Simulation summary

| Crystal | Space group | Functional | Remark | ΔH<sub>f</sub> [eV/atom] | measured |
|---|---|---|---|---|---|
| AlB2-type scandium diboride | - | AM05 | - | -0.88 | formation enthalpy = -63.3 kcal/mol, or -0.915 eV/atom (298 K) |
| ordered Zn<sub>0.25</sub>Hg<sub>0.75</sub>S<sub>0.75</sub>Te<sub>0.25</sub> | Pmn2<sub>1</sub>, orthorhombic | PET-OMat-S+D3(BJ) (machine-learned potential) | - | -0.30 | - |
| VMn<sub>2</sub>Ge | P4/mmm, tetragonal | RPA@PBEsol | doubtful: it includes the strain energy of another functional's geometry | -0.24 | - |
| Ba4Sr2Te3S3 | Cm | r²SCAN | - | -2.21 | - |
| CsYHgSe<sub>3</sub> | Cmcm, orthorhombic | HSE06+D3 | - | -1.47 | - |
| BaEuMnS3 | Cmcm | r²SCAN+rVV10 | - | -2.00 | - |
| aluminum antimonate | I4<sub>1</sub>md, tetragonal | r²SCAN | - | -2.31 | - |
| RuBe<sub>3</sub> | Pnma, orthorhombic | r²SCAN | - | -0.34 | - |
| KTl<sub>3</sub>Cl<sub>4</sub> | Cmmm, orthorhombic | r²SCAN+rVV10 | - | -1.45 | - |
| Rb<sub>4</sub>H<sub>2</sub>O<sub>2</sub>BrCl | Pm, monoclinic | vdW-DF-C09 | - | -1.79 | - |
| BaGe<sub>6</sub>N<sub>8</sub> | Imm2, orthorhombic | r²SCAN | - | -0.36 | - |
| Nb<sub>6</sub>PdPt | Pm-3, cubic | r²SCAN | - | -0.31 | - |
| HfTa<sub>3</sub>Si<sub>2</sub> | Fmm2, orthorhombic | LDA | doubtful: it includes the strain energy of another functional's geometry | -0.62 | - |
| niobium tetrafluoride | I4/mmm, tetragonal | optB86b-vdW | - | -3.05 | - |
| C40 chromium disilicide | P6<sub>2</sub>22, hexagonal | r²SCANh | - | -0.14 | formation enthalpy = -77.3 kJ/mol (298 K) |
| Ni<sub>2</sub>CrSe<sub>6</sub> | C2/m, monoclinic | r²SCAN+rVV10 | - | -0.42 | - |
| Pd<sub>2</sub>Co<sub>5</sub>NiGe<sub>4</sub> | Fmm2, orthorhombic | GGA-PBEsol | - | -0.21 | - |
| Zn<sub>2</sub>PdIrS<sub>5</sub> | Pm, monoclinic | r²SCAN+rVV10 | - | -0.64 | - |
| SrSn<sub>3</sub>Br<sub>8</sub> | R-3m, rhombohedral | r²SCAN+rVV10 | - | -1.18 | - |
| Cs<sub>2</sub>LiBiBr<sub>6</sub> | Fm-3m, cubic | r²SCAN+rVV10 | - | -1.56 | - |
| Al<sub>7</sub>N<sub>3</sub>As<sub>3</sub>Sb | Imm2, orthorhombic | SG4 | doubtful: it includes the strain energy of another functional's geometry | -0.41 | - |
| cubic yttrium hydride oxide | F-43m, cubic | r²SCAN | - | -2.50 | - |
| Ti<sub>2</sub>Mo<sub>2</sub>Cu | I4/mmm, tetragonal | rMS-RPBEl | - | -0.13 | - |
| YRhAs | P-62m | r²SCAN | - | -1.23 | - |
| LiDy<sub>4</sub>MgHfTaO<sub>12</sub> | P-1, triclinic | r²SCAN+rVV10 | - | -3.62 | - |
| ErNiCu | Imma, orthorhombic | r²SCAN | - | -0.32 | - |
| MoAl<sub>8</sub> | I4/mmm, tetragonal | HSE | - | -0.06 | - |
| ordered ZrW<sub>0.25</sub>Mo<sub>0.75</sub>BN | Pmm2, orthorhombic | r²SCAN | - | -1.25 | - |
| NaSiN | R3m | HSE06+D3 | - | -0.57 | - |
| Rb<sub>2</sub>LaNpS<sub>4</sub> | P2/m, monoclinic | r²SCAN+rVV10 | - | -2.06 | - |
| ordered Si<sub>2</sub>Se<sub>2.5</sub>S<sub>0.5</sub> | C2/m, monoclinic | r²SCAN | - | -0.15 | - |
| ordered LaGaTe<sub>0.5</sub>Se<sub>1.5</sub> | Pm, monoclinic | r²SCAN | - | -1.51 | - |